Calculated properties

- α-GeS, 2D slab, 4-layer: rev-vdW-DF2 cleaving energy 0.52 J m⁻²
- TiSSe (P3m1), 2D slab, 5-layer: PBE+D3(BJ) cleaving energy 0.56 J m⁻²
- BiSbTe$_3$ (R3m), 2D slab, 3-layer: PBE+D3(BJ) cleaving energy 0.47 J m⁻²
- Bi$_3$SbSeTe$_5$ (Cm), 2D slab, 3-layer: PBE+D3(BJ) cleaving energy 0.43 J m⁻²
- rhombohedral Sb$_2$Se$_3$, 2D slab, 1 layer thick: r2SCAN+D3(BJ) cleaving energy 0.33 J m⁻²
- HfSeS (P3m1), sheet, 3 layers: PET-OMAD-S+D3(BJ) (machine-learned potential) cleaving energy 0.68 J m⁻²
- tetradymite-type Sb$_2$SeTe$_2$ (R-3m), 2D slab, 2-layer: PET-MAD-S 1.6+D3(BJ) (machine-learned potential) cleaving energy 0.35 J m⁻²
- α-SnS (Pnma), 2D slab, 2-layer: rVV10 cleaving energy 0.55 J m⁻²